First-principles data

* CaMn3SiGe3O12 (R-3): r2SCAN meta-GGA (remark: not the ground state) unit cell volume (hexagonal axes, 60 atoms) 576.5 Å³, volume per atom 9.609 Å³